Computed values

Within PBE+U, hexagonal BeEu₃Pd₈ (space group P6₃/mmc, hexagonal) is found to have a unit-cell volume of 458.9 Å³, a number of formula units Z of 2 and a volume per atom of 19.12 Å³.
fluorite-type CoSi₂ (space group Fm3̄m, cubic) was studied in PET-OMATPES (a learned potential that was trained on r2SCAN), at its own relaxed structure and not DFT's, where its unit-cell volume (Z = 4) equals 150.1 Å³ and its volume per atom equals 12.51 Å³.
tetragonal TaAlC₂ (space group P4/mmm, tetragonal) was studied in HISS+SOC, where its unit-cell volume equals 41.13 Å³ and its number of formula units Z equals 1.
Within r2SCAN+rVV10, CsPdCl3 (space group Ibam) is found to have a unit-cell volume (Z = 8) of 1190 Å³.